| formula | space group | functional | remark | result |
|---|---|---|---|---|
| W3VN4 | P3m1, trigonal | PBEsol | - | crystallographic density D_x 12.11 g/cm^3; mean NN distance 1.934 Å; lattice parameter along the a axis 2.925 Å; cell parameter along the c axis 12.18 Å; average of the 4 shortest interatomic distances from the V site 1.867 Å |
| amorphous P11Te89 | - | r2SCAN+rVV10 | a learned potential made the glass | dens. 5.511 g/cm^3; Young's modulus 19.141 GPa; CN_avg 2.316; mean bond length 2.763 Å; per-atom formation energy 0.144 eV/atom |
| SrLaNiO4 | Cmcm, orthorhombic | r2SCAN | - | crystallographic density D_x 6.43 g/cm^3; energy relative to the most stable decomposition products 11 meV atom⁻¹; cohesive energy (E_coh) 5.76 eV/atom |
| amorphous Hf0.36Al0.33Zr0.31O1.835 | - | r2SCAN+rVV10 | a learned potential made the glass | dens. 6.523 g/cm^3; Young's modulus 152 GPa; ⟨CN_cation⟩ 5.98; mean bond length 2.043 Å; per-atom formation energy -3.54 eV/atom |